First-principles data

| compound | space group | theory | remark | result |
|---|---|---|---|---|
| potassium lanthanum telluride (KLaTe₂) | R3̄m, #166 | DFT-PBEsol | - | unit cell volume (hexagonal axes, Z = 3) 450.5 Å³ |
| strontium gallium aluminum telluride (SrGaAlTe₄) | P4/nbm, #125 | optB88-vdW | - | unit cell volume (14 atoms) 473.8 Å³ |
| barium lanthanum silver oxide (BaLaAgO₄) | I4mm, #107 | r2SCAN+D4 | - | unit cell volume (14 atoms) 215.8 Å³ |
| KSbP₂S₆ | P2₁, #4 | DFT-r2SCAN | - | unit cell volume 513.2 Å³; number of formula units Z 2; volume per atom 25.66 Å³ |
| LuSc2InN4 | P4/mmm | DFT-r2SCAN | - | unit cell volume 98.56 Å³; number of formula units Z 1 |
| SrAgSn intermetallic | Pnma, #62 | DFT-r2SCAN | - | unit cell volume 326.3 Å³; number of formula units Z 4 |
| IrAg₂Cu₃ intermetallic | P2/m, #10 | DFT-r2SCAN | - | unit cell volume 82.94 Å³; number of atoms in the cell 6 |
| scandium cobalt aluminum germanide (Sc₃CoAl₃Ge₂) | P6̄2m, #189 | DFT-r2SCAN | - | unit cell volume (Z = 1) 151.0 Å³; volume per atom 16.78 Å³ |
| diyttrium carbide electride | R3̄m, #166 | DFT (LDA) | - | unit cell volume (hexagonal axes, 9 atoms) 195.0 Å³ |
| Y4O4NF | P-3m1 | r2SCAN+rVV10 | - | unit cell volume 140.0 Å³; number of atoms in the cell 10 |
| Cu5CoPd3Pt | Pmm2 | DFT-PBEsol | - | unit cell volume 126.9 Å³; number of formula units Z 1 |
| tantalum tungsten molybdenum silicide (Ta₂WMoSi₈) | Cmm2, #35 | PET-OMAD-S (machine-learned potential) | - | unit cell volume 332.5 Å³; number of atoms in the cell 24 |
| ZrInZn2 | I-4m2 | MACE-MPA-0 (machine-learned potential) | - | unit cell volume 154.8 Å³; number of atoms in the cell 8 |
| YNiGa intermetallic | Pnma, #62 | DFT-r2SCAN | - | unit cell volume (12 atoms) 214.0 Å³ |
| Mg4AuCu2Al | C2/m | PET-OMat-S (machine-learned potential) | doubtful | unit cell volume (16 atoms) 272.5 Å³; volume per atom 17.03 Å³ |
| TiK₂OS₂ | C2/c, #15 | DFT-r2SCAN | - | unit cell volume 543.8 Å³; number of formula units Z 4; volume per atom 22.66 Å³ |
| CdTl4P4S | R3m | DFT-r2SCAN | - | unit cell volume (hexagonal axes, 30 atoms) 818.1 Å³ |
| MoSi2-type CuHf₂ | - | DFT-PBEsol | - | unit cell volume 108.0 Å³; number of formula units Z 2 |
| MgV4O8 | F-43m | DFT-PBE | - | unit cell volume (52 atoms) 569.4 Å³ |
| rubidium potassium copper antimonide (Rb₃KCu₂Sb₂) | Pm, #6 | PET-OMAD-S (machine-learned potential) | - | unit cell volume (8 atoms) 271.5 Å³ |
| lead titanium zirconium oxide (Pb₂TiZrO₆) | Fm3̄m, #225 | DFT-r2SCAN | - | unit cell volume (40 atoms) 528.8 Å³ |
| Hf4Co7Ge6 | Im-3m | SevenNet-0 (machine-learned potential) | - | unit cell volume (Z = 2) 481.6 Å³ |
| sodium silver bismuth arsenide (Na₅AgBiAs) | P6̄m2, #187 | DFT-r2SCAN | - | unit cell volume 206.2 Å³; number of formula units Z 1; volume per atom 25.77 Å³ |
| Ni₄V₄B₂Si₅ | I4/mmm, #139 | DFT-PBE | - | unit cell volume 688.8 Å³; number of formula units Z 4; volume per atom 11.48 Å³ |